r2SCAN gives tetragonal Fe3Co5 (P4/mmm) a V/N of 11 Å³ per atom.